DFT results

## Ta$_5$Mo$_4$Mn in P4/mmm, No. 123
PBEsol + SOC results
plasma energy ħω_p along a: 7.0 eV
c-axis plasma frequency: 5.8 eV

## Pnma YScO$_3$(001)/Pm$\bar{3}$m Ca$_3$PN(110)
r2SCAN+rVV10 results
work of separation per unit area: 0.985 J/m2
shortest interatomic distance across the interface: 2.22 Å
interfacial dipole shift: 0.372 eV

## SrGaGeH in P3m1, No. 156, hole transport
r2SCAN + SOC results
remark: The undoped crystal's own electrons and holes change the coefficient by 10 μV/K or more up to 10¹⁸ per cm³ at 900 K, and the second set's often at heavier doping and lower temperature too. Those values hang on the gap, and on giving electrons and holes the same relaxation time. r2SCAN usually makes a gap too narrow. HSE06 gives these bands a gap of 0.97 eV
thermopower at 900 K for a doping level of 1e+18 cm⁻³: 239 μV/K
thermopower at 900 K for a doping level of 1e+19 cm⁻³: 398 μV/K
thermopower at 900 K for a doping level of 1e+20 cm⁻³: 225 μV/K
thermopower at 900 K for a doping level of 1e+21 cm⁻³: 97 μV/K

## Li$_3$Pa$_2$TiSe$_6$ in C2/m, No. 12
r²SCAN results
cell volume per atom: 22.2 Å^3/atom

## Zr$_6$GeTe$_2$ in P$\bar{6}$2m, No. 189
r²SCAN results
minimum Zr–Ge interatomic distance: 2.71 Å
minimum Zr–Te interatomic distance: 2.93 Å

## Sc$_5$TiNi$_6$ in Immm, No. 71
r²SCAN results
ΔE$_f$: -0.44 eV/atom

## Hf$_4$MnIr$_3$ in I4/mmm, No. 139
r²SCAN results
g(E$_F$): 0.46 per eV per atom

## ordered Sr$_2$PI$_{0.5}$Br$_{0.5}$ in R$\bar{3}$m, No. 166
r2SCAN+rVV10 shifted to the HSE06 gap results
calculated blueshift of the absorption onset from the bandgap: 0.14 eV
lowest photon energy with direct absorption coefficient α$_{dir}$ ≥ 10 μm⁻¹: 2.76 eV
direct absorption coefficient at 589 nm: 0.00 per μm
η$_{max}$ of an ideal 0.5 μm thick solar cell (direct transitions only): 13.6 %

## K$_2$BaCeF$_8$ in I$\bar{4}$m2, No. 119
r²SCAN results
4f-projected electron count per Ce site in the occupied bands: 0.8
band center ε_4f − E$_{VBM}$ of occupied Ce states: -0.96 eV
2p-projected electron count per F site in the occupied bands: 5.6
band center ε_2p − E$_{VBM}$ of occupied F states: -0.99 eV

## NbVFe$_2$ in P4/mmm, No. 123
r²SCAN results
site-resolved magnetic moment (Nb): -0.25 Bohr magnetons
site-resolved magnetic moment (V): -1.33 Bohr magnetons
site-resolved magnetic moment (Fe): 2.27 Bohr magnetons

## La$_2$Rh$_2$PdSn$_3$ in Amm2, No. 38, ε$_{biax}$ = -1% in the (001) plane
r²SCAN results
calculated E$_g$: 0.00 eV

## PdSe$_2$ (palladium diselenide) in Pa$\bar{3}$, No. 205, Pd-site Ga ($\mathrm{Ga_{Pd}}$), site fraction 1/8
r²SCAN results
ΔE$_{sub}$: 0.20 eV

## CsLuMnS$_3$ in Cmcm, No. 63
HSE06 results
calculated E$_g$: 3.26 eV

## ordered Sc$_2$Se$_{1.75}$S$_{1.25}$ in C2, No. 5
r²SCAN results
conduction-band effective mass: 0.47 m₀

## C$_{24}$H$_{22}$N$_2$O$_{22}$V$_2$ in P$\bar{1}$, No. 2
r2SCAN+rVV10 results
2p-projected electron count per C site in the occupied bands: 2.2
band center ε_2p − E$_{VBM}$ of occupied C states: -6.30 eV
2p-projected electron count per O site in the occupied bands: 4.7
band center ε_2p − E$_{VBM}$ of occupied O states: -5.12 eV

## RhNiCuSn in F$\bar{4}$3m, No. 216, in the RhNiCuGa lattice
r²SCAN results
⟨d$_{NN}$⟩: 2.517 Å
average distance from the Sn site to its 8 nearest neighbors: 2.517 Å

## VFe$_3$Ga in Cmcm, No. 63
r²SCAN results
elastic constant C$_{44}$: 111 GPa
elastic constant C$_{55}$: 13.6 GPa
elastic constant C$_{66}$: 108 GPa

## CoRuSe$_2$ in P$\bar{4}$m2, No. 115
r2SCAN+rVV10 results
principal EFG component V$_{zz}$ at the Co site: 1.20 ×10²¹ V/m²
(V$_{xx}$ − V$_{yy}$)/V$_{zz}$ at the Co site: 0.00
absolute value of eQV_zz/h at the cobalt nucleus: 12.2 MHz
highest-frequency Co NQR line: 2.61 MHz
principal EFG component V$_{zz}$ at the Ru site: 0.77 ×10²¹ V/m²
(V$_{xx}$ − V$_{yy}$)/V$_{zz}$ at the Ru site: 0.00

## TlCeIn$_2$Br$_6$ in R3, No. 146
r2SCAN+U results
Ce spin moment magnitude (with SOC): 1.00 Bohr magnetons
net spin magnetic moment including spin–orbit interaction: 0.99 μB per formula unit

## ZrTiCu in P4/nmm, No. 129
r²SCAN results
minimum Ti–Cu interatomic distance: 2.63 Å
minimum Zr–Cu interatomic distance: 2.91 Å

## Cs2PbI3Br in I4mm
r2SCAN+rVV10 results
calculated minimum direct energy gap: 2.11 eV
calculated band gap in the presence of spin-orbit coupling: 1.24 eV

## NbVO$_5$ in P2$_1$/c, No. 14
HSE06 results
calculated E$_g$: 3.39 eV

## SrScZn2 in P4/mmm
r²SCAN results
ε$_2$ at 0.5 eV excluding the intraband (Drude) term: 26
ε$_2$ at 0.75 eV excluding the intraband (Drude) term: 30
ε$_2$ at 1 eV excluding the intraband (Drude) term: 31
ε$_2$ at 1.25 eV excluding the intraband (Drude) term: 25
ε$_2$ at 1.5 eV excluding the intraband (Drude) term: 18
ε$_2$ at 2 eV excluding the intraband (Drude) term: 15

## BaAgTeF in P4/nmm, (101) surface, ending in Ba over AgF, from the bulk band edges
r2SCAN+rVV10 results
surface electron affinity χ: 1.00 eV